DFT results

| crystal | space group | theory | result |
|---|---|---|---|
| SnP₂S₆ | R3, No. 146 | r2SCAN+rVV10 | unit-cell volume (hexagonal axes) 610.7 Å³; number of atoms in the cell 27 |
| corundum (alumina) | - | DFT (LDA) | unit cell volume (hexagonal axes, Z = 6) 249.9 Å³; volume per atom 8.331 Å³ |